First-principles data

Calculations on KCeN4H8 (C2/c, No. 15) with DFT-r2SCAN yield a magnetisation of 0.070 T.